DFT results

According to r²SCAN, WGaSi [Cmce] has a unit-cell volume (Z = 16) of 730.1 Å³.
According to r²SCANh, triclinic Cu3RuO4 [#2] has a volume of the conventional unit cell (Z = 1) of 94.80 Å³ and a volume per atom of 11.85 Å³.
According to r²SCAN, AlP [Aem2] has a unit cell volume of 522.7 Å³, a number of formula units Z of 12 and a volume per atom of 21.78 Å³.
At the GFN1-xTB (tight binding) level, trigonal SiGe3 [#156] shows a unit cell volume of 284.7 Å³ and a number of formula units Z of 3.
At the r²SCAN level, tetragonal V2PtSi2 [#127] shows a unit-cell volume (Z = 2) of 140.9 Å³ and a volume per atom of 14.09 Å³.
According to PBE+U, NiZnSn2O6 [R3] has a cell volume (hexagonal axes) of 351.9 Å³ and a number of formula units Z of 3.
At the r²SCAN+D4 level, Hf2Se3S3 [Pm] shows a conventional cell volume of 181.6 Å³ and a number of formula units Z of 1.
At the r²SCAN+rVV10 level, cubic CdIr2Se4 [#227] shows a volume of the unit cell (56 atoms) of 1219 Å³.